First-principles data

Crystal & Symmetry & Theory & Result \\
\hline
K2TlInO4 & P2/m & DFT-LDA & volume of the unit cell (8 atoms) 116.4 Å³ \\
ScMnGe & P4/nmm & DFT-LDA & unit-cell volume (6 atoms) 92.83 Å³ \\
ReMn2CuH6 & Fm-3m & r²SCAN+rVV10 & conventional cell volume (Z = 4) 320.8 Å³; volume per atom 8.020 Å³ \\
Hf10Al6N & P-31m & DFT (PBEsol) & conventional cell volume 311.5 Å³; number of atoms in the cell 17 \\
monoclinic aluminum orthoniobate & C2/m & r²SCAN+D3(BJ) & unit cell volume (24 atoms) 280.4 Å³ \\
Bi8Ge3O18 & P1 & r2SCAN meta-GGA & cell volume V (29 atoms) 463.4 Å³ \\
Ba2OBrI & C2/m & DFT (PBEsol) & cell volume V 744.6 Å³; number of atoms in the cell 20 \\
InGa3Se2S2 & P3m1 & PBE+D3(BJ) & cell volume V 193.7 Å³; number of formula units Z 1 \\
Zn2(BO3)Br & R-3c & r2SCAN meta-GGA & unit cell volume (hexagonal axes, 42 atoms) 793.4 Å³ \\
SrTi2HfO6 & P4/mmm & DFT (PBE) & conventional cell volume (Z = 1) 117.5 Å³ \\
body-centered cubic vanadium metal & - & WC & volume of the unit cell 25.95 Å³; number of atoms in the cell 2; volume per atom 12.97 Å³ \\
SrSnO3 (strontium tin oxide) & Imma & SevenNet-l3i5 (machine-learned potential) & unit cell volume (20 atoms) 275.7 Å³ \\
KLa2NbO6 & C2/m & PET-MAD-S 1.6 (machine-learned potential) & unit cell volume 629.6 Å³; number of formula units Z 4; volume per atom 15.74 Å³ \\
Hf2ZrNi4As4 & I-42m & r²SCAN+rVV10 & unit cell volume (Z = 2) 375.1 Å³ \\
TaTiRu3Co3 & P4mm & MACE-MPA-0 (machine-learned potential) & unit cell volume (Z = 1) 106.5 Å³ \\
KSmO2 & R-3m & MACE-MPA-0 (machine-learned potential) & cell volume V (hexagonal axes) 211.9 Å³; number of formula units Z 3 \\
Cr2AlF9 & Cmcm & PBE+U & unit cell volume (Z = 4) 680.2 Å³ \\
alpha-trilithium antimonide & - & PBE+D3 & cell volume 152.0 Å³; number of formula units Z 2; volume per atom 19.00 Å³ \\
HfZrSeO5 & Pm & rev-vdW-DF2 & cell volume 107.4 Å³; number of atoms in the cell 8 \\
AlBN2 & P3m1 & DFT (PBEsol) & unit cell volume 32.84 Å³; number of atoms in the cell 4 \\
PdIr2Si2 & P-3m1 & TM & unit cell volume 71.23 Å³; number of formula units Z 1; volume per atom 14.25 Å³ \\
melilite-type dicalcium magnesium disilicate & - & PBE0 & unit-cell volume 307.0 Å³; number of atoms in the cell 24; volume per atom 12.79 Å³ \\
CsCa2Cl5 & Immm & r²SCAN+rVV10 & unit cell volume 438.2 Å³; number of atoms in the cell 16; volume per atom 27.39 Å³ \\
Fe2Rh & P-3m1 & r2SCAN meta-GGA & unit cell volume (Z = 1) 38.91 Å³ \\